DFT results

* rock-salt niobium carbide (Fm-3m, no. 225): AM05 (remark: the same as without the splitting, since it is a metal in AM05) highest Γ phonon frequency (with NAC) 545 cm^-1
* 1T-platinum disulfide: revPBE+D3 (remark: the same as without the splitting, since it is a metal in revPBE+D3) highest Γ phonon frequency (with NAC) 347 cm^-1